Formula & Symmetry & Theory & Remark & Result \\
\hline
L10 MnGa & P4/mmm & DFT-PBEsol & - & cell volume V (2 atoms) 25.55 Å³; volume per atom 12.77 Å³ \\
orthorhombic CaPbPd₂Zr & Cmmm, No. 65 & DFT-PBEsol & - & volume of the conventional unit cell 412.3 Å³; number of formula units Z 4; volume per atom 20.62 Å³ \\
trigonal GaPbPt₄Y₂ & P312, No. 149 & SevenNet-l3i5 (machine-learned potential) & - & volume of the unit cell 488.1 Å³; number of atoms in the cell 24 \\
cubic Mn₃Ni & Pm3̄m, No. 221 & DFT-r2SCAN & doubtful: a missing or small moment may come from starting with too little spin, or none & cell volume V (Z = 1) 41.42 Å³; volume per atom 10.35 Å³ \\
Ag2MnSnS4 & I-42m & DFT (LDA) & - & unit cell volume (16 atoms) 348.2 Å³ \\
orthorhombic BaH₄Ra & Pmc2₁, No. 26 & DFT-r2SCAN & - & unit-cell volume (Z = 2) 234.5 Å³ \\
ScCuS2 & R-3m & PET-OMat-S (machine-learned potential) & - & volume of the conventional unit cell (hexagonal axes, 12 atoms) 264.4 Å³; volume per atom 22.03 Å³ \\
orthorhombic PSnTeTl & Cmc2₁, No. 36 & r2SCAN+rVV10 & - & volume of the unit cell 487.2 Å³; number of formula units Z 4; volume per atom 30.45 Å³ \\